Computed values

Calculations on an orthorhombic GeIrNb(001) slab in #62 (outermost layer Nb, subsurface Ge) with r²SCAN yield a surface energy of 2.52 J/m².

Calculations on a hcp Mg(10-10) slab with r²SCAN yield a surface energy of 0.70 J/m². Measurements on Mg (P63/mmc) find a mean surface energy of 0.79 J/m².